Simulation summary

formula	space group	theory	result
Tl4VCl7	C2/m	r²SCAN+U+rVV10	largest sphere-integrated spin magnetic moment 1.76 Bohr magnetons
U2W2C3	C2/m	r2SCAN	largest sphere-integrated spin magnetic moment 1.45 Bohr magnetons
FeCoAs	P-62m	r2SCAN	largest sphere-integrated spin magnetic moment 2.81 Bohr magnetons
Gd2Ir3Ge5	Ibam	r2SCAN	largest sphere-integrated spin magnetic moment 7.05 Bohr magnetons; min E(other magnetic orders) − min E(altermagnetic orders) -2.2 meV per magnetic atom
ScTiO3	R-3	r²SCAN+U	largest sphere-integrated spin magnetic moment 0.67 Bohr magnetons
K2ZnCoF6	Fm-3m	r²SCAN+U	largest sphere-integrated spin magnetic moment 2.64 Bohr magnetons
Ni2MnTi3(PO4)6	R3	r²SCAN+U	largest sphere-integrated spin magnetic moment 4.12 Bohr magnetons
Sc2Fe3Si4	P2_1/c	r2SCAN	largest sphere-integrated spin magnetic moment 1.63 Bohr magnetons
Eu5Sn3H	I4/mcm	r2SCAN	largest sphere-integrated spin magnetic moment 6.87 Bohr magnetons; min E(other magnetic orders) − min E(altermagnetic orders) -6.4 meV per magnetic atom
Y3CoSn3	C2/m	r2SCAN	largest sphere-integrated spin magnetic moment 1.58 Bohr magnetons
K2TlCu3F12	C2/m	r2SCAN	largest sphere-integrated spin magnetic moment 0.99 Bohr magnetons
Sr2CoSbN	P4/mmm	r2SCAN	largest sphere-integrated spin magnetic moment 1.67 Bohr magnetons
Ca3Cr2O7	I4/mmm	r²SCAN+U	largest sphere-integrated spin magnetic moment 1.61 Bohr magnetons
MnAsO4	Cmmm	r²SCAN+U	largest sphere-integrated spin magnetic moment 3.27 Bohr magnetons
LiPuO4	P21/c	r²SCAN+U	largest sphere-integrated spin magnetic moment 1.00 Bohr magnetons; average spin splitting within 1 eV below the valence band maximum 0.037 eV; mean spin-splitting energy over the first 1 eV of the unoccupied bands 0.032 eV; min E(other magnetic orders) − min E(altermagnetic orders) -0.1 meV per magnetic atom
MoMn4Al	F-43m	r2SCAN	largest sphere-integrated spin magnetic moment 2.63 Bohr magnetons; min E(other magnetic orders) − min E(altermagnetic orders) -24 meV per magnetic atom
Cs3Cr2Cl9	P6_3/mmc	r²SCAN+U+rVV10	largest sphere-integrated spin magnetic moment 2.68 Bohr magnetons; min E(other magnetic orders) − min E(altermagnetic orders) -0.9 meV per magnetic atom
Y2FeZnC	P4/mmm	r2SCAN	largest sphere-integrated spin magnetic moment 1.91 Bohr magnetons
Ba2RuF8	C2/m	r2SCAN	largest sphere-integrated spin magnetic moment 1.14 Bohr magnetons
Co2VTe6	C2/m	r²SCAN+rVV10	largest sphere-integrated spin magnetic moment 1.43 Bohr magnetons
Sr2YPuO6	P21/c	r²SCAN+U	largest sphere-integrated spin magnetic moment 2.77 Bohr magnetons; min E(other magnetic orders) − min E(altermagnetic orders) -1.2 meV per magnetic atom
Cs3Nb2Cl9	P6_3/mmc	r²SCAN+rVV10	largest sphere-integrated spin magnetic moment 0.55 Bohr magnetons
K2MnV2O7	P-421m	r²SCAN+U	largest sphere-integrated spin magnetic moment 4.01 Bohr magnetons; average spin splitting within 1 eV below the valence band maximum 0.000 eV; mean spin-splitting energy over the first 1 eV of the unoccupied bands 0.001 eV; min E(other magnetic orders) − min E(altermagnetic orders) -0.1 meV per magnetic atom
Gd6RuCl10	P-1	r²SCAN+rVV10	largest sphere-integrated spin magnetic moment 7.06 Bohr magnetons